With DFT-r2SCAN, we obtain for BaIn3Sn in #63 a DOS at EF with SOC of 0.27 per eV per atom.
With DFT-r2SCAN, we obtain for Ag6SiF12 in #148 a heat of formation of -1.8 eV/atom.
Calculations on the Nb_{Ti} defect in strontium titanate in #74 with r2SCAN with HSE06 band edges (remark: further charges may be stable; By its imaginary polar vibration the perfect crystal would distort at 0 K, and these numbers are for the undistorted form) yield a (+1/0) defect level above the top of the valence band of 3.38 eV and a (+1/0) defect level below the bottom of the conduction band of 0.00 eV.
Calculations on ZrI2Cl in Amm2 with r2SCAN+rVV10 yield an energy above the ground-state hull of 18 meV/atom, an energy of cohesion of 3.98 eV/atom, a mass per unit volume of 4.39 g cm⁻³ and a formation energy with SOC of -1.418 eV/atom.